Simulation summary

Sc2HfCuAu2Zn3 (Amm2) was studied in r2SCAN meta-GGA, where its interband part of Im ε(ω) at a photon energy of 3 eV equals 9.7 and its interband part of Im ε(ω) at a photon energy of 5 eV equals 8.5.

ScCo2Al (P4/mmm) was studied in r2SCAN meta-GGA, where its interband part of Im ε(ω) at a photon energy of 3 eV equals 14 and its interband part of Im ε(ω) at a photon energy of 5 eV equals 11.

trigonal InSbSn (P3m1) was studied in r²SCAN+rVV10, where its interband part of Im ε(ω) at a photon energy of 0.5 eV equals 56, its interband part of Im ε(ω) at a photon energy of 0.75 eV equals 60, its interband part of Im ε(ω) at a photon energy of 1 eV equals 76, its interband part of Im ε(ω) at a photon energy of 1.25 eV equals 88, its interband part of Im ε(ω) at a photon energy of 1.5 eV equals 51 and its interband part of Im ε(ω) at a photon energy of 2 eV equals 24.

Within r2SCAN meta-GGA, orthorhombic AuCa₂Ga₅ (Cmcm) is found to have an interband part of Im ε(ω) at a photon energy of 3 eV of 17 and an interband part of Im ε(ω) at a photon energy of 5 eV of 4.8.

monoclinic Au₂Zn₆Zr (C2/m) was studied in r2SCAN meta-GGA, where its interband part of Im ε(ω) at a photon energy of 3 eV equals 21 and its interband part of Im ε(ω) at a photon energy of 5 eV equals 5.2.

orthorhombic AgAu₅Ga₂ (Immm) was studied in r2SCAN meta-GGA, where its interband part of Im ε(ω) at a photon energy of 0.5 eV equals 68, its interband part of Im ε(ω) at a photon energy of 0.75 eV equals 44, its interband part of Im ε(ω) at a photon energy of 1 eV equals 32, its interband part of Im ε(ω) at a photon energy of 1.25 eV equals 28, its interband part of Im ε(ω) at a photon energy of 1.5 eV equals 23 and its interband part of Im ε(ω) at a photon energy of 2 eV equals 12.

CaLa3Si8 (P-4m2) was studied in r2SCAN meta-GGA, where its interband part of Im ε(ω) at a photon energy of 3 eV equals 14 and its interband part of Im ε(ω) at a photon energy of 5 eV equals 8.6.

tetragonal GePSr (P4/nmm) was studied in r²SCAN+rVV10, where its interband part of Im ε(ω) at a photon energy of 3 eV equals 5.5 and its interband part of Im ε(ω) at a photon energy of 5 eV equals 7.9.